When Ca4Co3O10 (P2_1/c, No. 14) is calculated with r2SCAN meta-GGA, the cell volume is 378.4 Å³ and the number of formula units Z is 2.

When NiMn2GeO6 (R-3, No. 148) is calculated with r2SCAN+rVV10, the cell volume (hexagonal axes, 60 atoms) is 583.8 Å³.

We ran DFT-LDA on BaSrTi2O6 (Fm-3m, No. 225) (remark: doubtful: the cells may differ in a second way, such as a distortion that only some of them made, so their differences needn't come from the stated change) and found that its cell volume (40 atoms) is 477.1 Å³.

When Co2Ni (I4/mmm, No. 139) is calculated with r2SCAN meta-GGA, the cell volume is 64.20 Å³ and the number of atoms in the cell is 6.